Computed values

[r²SCAN+rVV10] amorphous Si-H-C (27 at.% H and 13 at.% C, balance Si, 1.908 g/cc) (remark: a learned potential made the glass; the alloy has partly unmixed; this method failed its lab check; its conductivities tend to be low): vibrational thermal conductivity at 100 K in the Allen–Feldman model = 0.319 W/(m·K), vibrational thermal conductivity at 150 K in the Allen–Feldman model = 0.412 W/(m·K), vibrational thermal conductivity at 200 K in the Allen–Feldman model = 0.465 W/(m·K), vibrational thermal conductivity at 250 K in the Allen–Feldman model = 0.497 W/(m·K), vibrational thermal conductivity at 400 K in the Allen–Feldman model = 0.539 W/(m·K), vibrational thermal conductivity at 500 K in the Allen–Feldman model = 0.550 W/(m·K)
[r²SCAN+rVV10] monoclinic TaS3(10-1) on top of tetragonal SnO2(100) (remark: this method failed a lab check: work of separation): work of separation W_sep = 0.435 J m⁻²
[r2SCAN meta-GGA] trigonal Ta3Mn8Zn [P3m1]: elastic shear modulus = 92.2 GPa, elastic modulus (E) = 213 GPa, Poisson's ratio = 0.15, ρ = 10.4 g cm⁻³, inverse volume compressibility = 101 GPa, A^U = 0.08
[r²SCAN+rVV10] rhombohedral ScSb3Te6 [R-3m]: S11 + S12 at 0 K = 12.9 1/TPa, s13(0 K) = -6.55 1/TPa, s33(0 K) = 37.4 1/TPa
[r2SCAN meta-GGA] Zn2Mn2GeO8 [C2/m]: maximum local magnetic moment = 2.48 Bohr magnetons, μ_0M_s = 0.00 T, E(lowest non-FM order) − E(FM) = -9 meV per magnetic atom
[r2SCAN meta-GGA] cubic NbCoNiAl [F-43m], [111] axis strained uniaxially by +1%: min. optical phonon freq. at Γ (imag. as negative) = 171.1 cm-1
[HSE06 hybrid DFT] monoclinic Ca2CdSnBr8 [P2/m]: calculated E_g^dir = 3.93 eV, calculated band gap with SOC = 3.47 eV, calculated minimum direct band gap with spin-orbit coupling = 3.88 eV
[HSE06 hybrid DFT] Cu2CdSnTe4 [I-42m], (110) surface, ending in Cu2Te2 over CdSnTe2, from the bulk band edges: E_vac − E_VBM = 5.6 eV
[r2SCAN meta-GGA] 4H-SiC, nearest-neighbor O_i–V_Si pair (remark: v_Si–O_i(0) can rearrange into a lower defect; v_Si–O_i can rearrange into a lower defect; v_Si can rearrange into a lower defect): E_b for V_Si[0] + O_i[0] -> (V_Si–O_i)[0] (isolated defects minus complex) = 3.20 eV
[DFT (PBEsol)] monoclinic Sc4CNSe2 [P2/m], Ti_Sc (next to 2 C and 1 N), substitution level 1/16: substitution energy = 0.6 eV
[r2SCAN meta-GGA] orthorhombic Ca2Rh5B4 [Fmmm], one boron and one rhodium atom with their lattice sites swapped, charge: 0: antisite pair formation energy (nearby sites) = 2.45 eV
[r²SCAN+rVV10 shifted to the HSE06 gap] C6H4B2Cl6N2Se [C2/c]: principal refractive index at 589 nm (axis inclined 50° to c) = 1.74, refractive index at 589 nm in a direction 13° from the a axis = 2.10, refractive index along the b axis at 589 nm = 2.43
[SevenNet-l3i5 (machine-learned potential)] orthorhombic HfMn2Co2Zn [Imm2], (1,1) superlattice (remark: not the ground state): Voigt–Reuss–Hill shear modulus = 40.61 GPa, Young's modulus (Voigt–Reuss–Hill average) = 110.4 GPa, max. Γ phonon freq. (computed cell) = 331.1 cm-1, Voigt-Reuss-Hill Poisson ratio ν_VRH = 0.360, isotropic aggregate V_P = 4.298 km/s, transverse wave speed c_T in a polycrystalline solid = 2.013 km/s
[r²SCAN+rVV10] Al2Se2S [Imm2], at 300 K: median speed of heat-carrying phonons along the highest-κ direction = 2.1 km/s, median phonon lifetime (heat-carrying modes, κ_max direction) = 25 ps
[r2SCAN meta-GGA] hexagonal Zr5ZnSn3 [P63/mcm]: elastic shear modulus = 74 GPa, elastic modulus (E) = 183 GPa
[r2SCAN meta-GGA] LiBa2Cu3O6 [Fmmm], (111) surface, ending in half a plane of Cu over O: local moment on the copper atoms nearest the surface = 0.55 Bohr magnetons
[r²SCAN+rVV10] amorphous Si0.52Al0.28P0.2O1.96 (remark: a learned potential made the glass; this method failed its lab check; its conductivities tend to be low): vibrational thermal conductivity at 100 K in the Allen–Feldman model = 0.426 W/(m·K), vibrational thermal conductivity at 150 K in the Allen–Feldman model = 0.589 W/(m·K), vibrational thermal conductivity at 200 K in the Allen–Feldman model = 0.703 W/(m·K), vibrational thermal conductivity at 250 K in the Allen–Feldman model = 0.786 W/(m·K), vibrational thermal conductivity at 400 K in the Allen–Feldman model = 0.936 W/(m·K), vibrational thermal conductivity at 500 K in the Allen–Feldman model = 0.992 W/(m·K)
[r²SCAN with spin–orbit coupling] orthorhombic Sr4Bi2S [Cmce], positive charge carriers (holes) (remark: The undoped crystal's own electrons and holes change the coefficient by 10 μV/K or more up to 10¹⁸ per cm³ at 900 K, and the second set's often at heavier doping and lower temperature too. Those values hang on the gap, and on giving electrons and holes the same relaxation time. r2SCAN usually makes a gap too narrow. HSE06 gives these bands a gap of 0.62 eV): (PF/τ)_max (300 K) = 3.3 ×10¹⁰ W/(m K² s), (PF/τ)_max (600 K) = 9.3 ×10¹⁰ W/(m K² s), (PF/τ)_max (900 K) = 14 ×10¹⁰ W/(m K² s)
[r2SCAN meta-GGA] triclinic Cu8ZnAl2 [P-1]: reflectivity at 450 nm = 49 %, reflectivity at 550 nm = 54 %, reflectivity at 633 nm = 89 %, reflectivity at 650 nm = 90 %
[SG4] rhombohedral RbN3 [R-3m]: V/N = 24 Å³/atom
[HSE06+D3] tetragonal GeSe2 [I41/a]: magnetic moment = 0.0 μB/atom
[r²SCAN+rVV10] monoclinic RbCdNpTe3 [P21/m]: depth of the other spin channel's band edge below the valence band maximum = 0.95 eV, energy separation between the spin-up and spin-down conduction band minima = 0.26 eV
[r2SCAN meta-GGA] orthorhombic MgCrO4 [Cmcm], (112) surface plane, O termination above O, O and CrO, from the bulk band edges: surface electron affinity χ = 5.7 eV
[r²SCAN+U] cubic RaLaCrTiO6 [F-43m]: magnetic moment = 0.0 μB/atom